Simulation summary

r2SCAN predicts that Sc5ZrNi6 [Cmmm] has a dip position in the reflection spectrum of 560 nm and a dip reflectance of 35 %.

r2SCAN+rVV10 gives Pt3AlO8 [R-3m] a dip position in the reflection spectrum of 670 nm and a dip reflectance of 15 %.

r2SCAN gives AgGa2S4 [P-42m] a dip position in the reflection spectrum of 550 nm and a dip reflectance of 10 %.

r2SCAN predicts that ScRh2Sn2 [Pmmn] has a dip position in the reflection spectrum of 440 nm and a dip reflectance of 42 %.